Simulation summary

orthorhombic Ba$_{2}$La$_{2}$Se$_{5}$ (No. 63) by r2SCAN+rVV10, harmonic → upper-to-lower edge frequency ratio of the lowest phonon band gap from dispersion-corrected r2SCAN (1 if no gap) 1, zero-point energy (r2SCAN) 20.2 meV atom⁻¹, phonon entropy at 298 K calculated with r2SCAN 392.4 J/(mol K)